First-principles data

With r²SCAN+U, we obtain for triclinic Co<sub>3</sub>Li<sub>4</sub>MnO<sub>8</sub> (P-1, triclinic) a heat of formation of -1.79 eV atom⁻¹.
Calculations on orthorhombic Se<sub>2</sub>SiY<sub>3</sub> (Immm, orthorhombic) with r2SCAN meta-GGA yield a heat of formation of -1.75 eV atom⁻¹.
Calculations on cubic Cr<sub>6</sub>SiW (Pm-3, cubic) with SevenNet-0 (machine-learned potential) yield a heat of formation of -0.23 eV atom⁻¹.
With r2SCAN meta-GGA, we obtain for tetragonal Ta<sub>14</sub>W (P4<sub>2</sub>/mnm, tetragonal) a heat of formation of -0.02 eV atom⁻¹.
Calculations on tetragonal Ba<sub>5</sub>OSb<sub>2</sub>Te (P4/mmm, tetragonal) with DFT-LDA yield a heat of formation of -1.67 eV atom⁻¹.
Calculations on monoclinic O<sub>12</sub>Pu<sub>3</sub>SrTl<sub>2</sub> (C2/m, monoclinic) with r2SCAN meta-GGA yield a heat of formation of -2.32 eV atom⁻¹.
With r2SCAN meta-GGA, we obtain for tetragonal ordered Hf<sub>2.5</sub>Zr<sub>0.5</sub>Zn<sub>2</sub> (P4/mmm, tetragonal) a heat of formation of -0.18 eV atom⁻¹.
Calculations on rhombohedral lithium tungstate (Li<sub>2</sub>WO<sub>4</sub>) (R-3, rhombohedral) with optB88-vdW yield a heat of formation of -2.49 eV atom⁻¹. As measured, Li2WO4 (R-3) has a formation enthalpy of -1604 kJ/mol (trigonal).
Calculations on triclinic BaGa<sub>2</sub>S<sub>6</sub>Si (P1, triclinic) with r2SCAN meta-GGA yield a heat of formation of -1.23 eV atom⁻¹.
With r2SCAN meta-GGA, we obtain for orthorhombic Bi<sub>2</sub>Nb<sub>2</sub>O<sub>9</sub>Ra (Fmm2, orthorhombic) a heat of formation of -2.42 eV atom⁻¹.
With r2SCAN meta-GGA, we obtain for monoclinic F<sub>5</sub>LiNaSc (C2/c, monoclinic) a heat of formation of -3.67 eV atom⁻¹.
Calculations on monoclinic chromium(III) chloride with RPBE yield a heat of formation of -1.14 eV atom⁻¹. As measured, CrCl3 (C2/m) has a formation enthalpy of -1.45 eV/atom (monoclinic).
Calculations on Sc3Co2Ni7 (R-3m) with r2SCAN meta-GGA yield a heat of formation of -0.34 eV atom⁻¹.
Calculations on cubic AlCoPtZr (F-43m, cubic) with vdW-DF2 (remark: not the ground state) yield a heat of formation of -0.75 eV atom⁻¹.
With r2SCAN meta-GGA, we obtain for MnFe3Si8 (P4/mmm) a heat of formation of -0.20 eV atom⁻¹.
Calculations on trigonal Rb<sub>2</sub>Se<sub>3</sub>TeY<sub>2</sub> (P3m1, trigonal) with r²SCAN+rVV10 yield a heat of formation of -1.93 eV atom⁻¹.